{"compound": "Fe2Cd3As3P7", "space_group": "R3m", "method": "DFT-PBE", "unit-cell volume (hexagonal axes) [Å³]": 948.1, "number of formula units Z": 3}
{"compound": "MgCaRb2As2", "space_group": "P-4m2", "method": "PET-OMat-S (machine-learned potential)", "unit-cell volume [Å³]": 194.9, "number of formula units Z": 1, "volume per atom [Å³]": 32.49}